We ran GGA-PBE on zinc telluride and found that its unit-cell volume (Z = 4) is 237.8 Å³ and its volume per atom is 29.73 Å³.

We ran r²SCAN on SmPt2Si2 in I4/mmm and found that its unit cell volume is 174.7 Å³, its number of formula units Z is 2 and its volume per atom is 17.47 Å³.

When Ru3Al5 in Amm2 is calculated with AM05, the unit cell volume is 224.4 Å³ and the number of formula units Z is 2.

We ran r²SCAN+rVV10 on AuK₅O₂At₂ in Pbam, orthorhombic and found that its volume of the unit cell (Z = 2) is 559.2 Å³.